compound; symmetry; functional; bulk modulus [GPa]
Ag2CdSnSe2S2; C2, no. 5; r2SCAN+rVV10; 54.3
La2Zn3; Cmcm, no. 63; r²SCAN; 41.5
La5Al3; I4/mcm, no. 140; r²SCAN; 39.5
Ta12O29(AsO4); C2; r²SCAN; 194
KNO2; Cm; r²SCAN; 13.1
CaY4Si3O13; P63, no. 173; r²SCAN; 137
ZrF4; P21/c, no. 14; r²SCAN; 96.1
Ag5AsSe4; P1, no. 1; r2SCAN+rVV10; 30.8
ordered Sr0.25Ca0.75CO3; R32, no. 155; r²SCAN; 76.1
HfTi6Sn4; R-3m, no. 166; r²SCAN; 110
La5Ir2In; I4/mcm, no. 140; r²SCAN; 47.0
Ti6PtGa; Pm-3, no. 200; r²SCAN; 143
BaYSi4N7; P63mc, no. 186; r²SCAN; 182
ZnCo4O8; C2/m, no. 12; r2SCAN+U; 107
NiRh2S4; Fd-3m; r²SCAN; 98.9
Sc4RuIr; P4/mmm, no. 123; r²SCAN; 77.0
V12Pt3As; Pmmm, no. 47; r²SCAN; 206